{"compound": "BiAlTa6", "space_group": "I4/mmm", "method": "r2SCAN", "cell volume V [Å³]": 1914, "number of atoms in the cell": 96}
{"compound": "WNb3C4", "space_group": "Pm-3m", "method": "MACE-MPA-0 (machine-learned potential)", "unit cell volume (Z = 1) [Å³]": 89.32}
{"compound": "ZrHf3CN3", "space_group": "Pmm2", "method": "PBEsol", "cell volume (8 atoms) [Å³]": 93.40, "volume per atom [Å³]": 11.67}
{"compound": "Cs3AsF7", "space_group": "P4/mbm", "method": "r2SCAN", "unit cell volume (Z = 2) [Å³]": 451.2}
{"compound": "ThPb2S4", "space_group": "I-42d", "method": "r²SCAN+rVV10", "conventional cell volume [Å³]": 665.0, "number of formula units Z": 4, "volume per atom [Å³]": 23.75}
{"compound": "BAl3Sb2As2", "space_group": "Cmm2", "method": "PBEsol", "volume of the conventional unit cell (16 atoms) [Å³]": 371.2, "volume per atom [Å³]": 23.20}
{"compound": "K2SnBr6 (potassium hexabromostannate)", "space_group": "I4/m", "method": "r2SCAN", "cell volume V [Å³]": 598.0, "number of formula units Z": 2, "volume per atom [Å³]": 33.22}
{"compound": "RhAl3", "space_group": "P4/mmm", "method": "PBE", "unit cell volume [Å³]": 61.25, "number of formula units Z": 1}
{"compound": "Mo9AgTl2NaSe11", "space_group": "P-1", "method": "HSE06", "cell volume (48 atoms) [Å³]": 1079}
{"compound": "Li2Na2SSe", "space_group": "R3m", "method": "r2SCAN", "unit cell volume (hexagonal axes) [Å³]": 379.1, "number of atoms in the cell": 18, "volume per atom [Å³]": 21.06}
{"compound": "Sn3Ge2", "space_group": "P4/mbm", "method": "PET-OMat-S (machine-learned potential)", "unit cell volume (10 atoms) [Å³]": 246.8}
{"compound": "Ta2W4Mo", "space_group": "R-3m", "method": "optPBE-vdW", "volume of the unit cell (hexagonal axes, 21 atoms) [Å³]": 350.7}